With r2SCAN+rVV10, we obtain for Bi4 Na5 [No. 139] a cell volume (Z = 2) of 519.1 Å³. Calculations on ordered CrSe0.5Te0.5 [No. 38] with DFT (PBEsol) yield a volume of the conventional unit cell of 154.2 Å³, a number of atoms in the cell of 8 and a volume per atom of 19.27 Å³. Calculations on Mn7 Pd1 [No. 229] with LAK yield a conventional cell volume (16 atoms) of 265.1 Å³. With DFT (PBEsol), we obtain for Cd1 Hg4 S3 Se1 Te1 [No. 21] a unit cell volume of 1104 Å³, a number of formula units Z of 4 and a volume per atom of 27.60 Å³. Calculations on Pt2Si [Fm-3m] with vdW-DF3-opt1 yield a volume of the unit cell of 185.7 Å³, a number of atoms in the cell of 12 and a volume per atom of 15.48 Å³. With r2SCAN meta-GGA, we obtain for H2 S1 Sr2 [No. 139] a unit cell volume (10 atoms) of 190.0 Å³. With PET-OMAD-S (machine-learned potential), we obtain for half-Heusler NbCoSb a volume of the unit cell of 205.7 Å³ and a number of atoms in the cell of 12. With MACE-MPA-0+D3(BJ) (machine-learned potential), we obtain for ordered Al0.5Ga0.5SbO4 [No. 8] a volume of the unit cell (24 atoms) of 294.5 Å³ and a volume per atom of 12.27 Å³. With r2SCAN meta-GGA, we obtain for Hf1 N6 Ti4 V1 [No. 123] a volume of the conventional unit cell of 117.4 Å³ and a number of atoms in the cell of 12. Calculations on Al2 Bi1 Sb1 [No. 115] with PET-OMAD-S (machine-learned potential) yield a unit-cell volume of 121.9 Å³ and a number of atoms in the cell of 4. With DFT (PBEsol), we obtain for mercury(II) metavanadate [No. 12] a cell volume (18 atoms) of 253.1 Å³ and a volume per atom of 14.06 Å³. With HSE06 hybrid DFT, we obtain for Bi1 Cu1 In6 [No. 123] a conventional cell volume of 202.9 Å³ and a number of atoms in the cell of 8.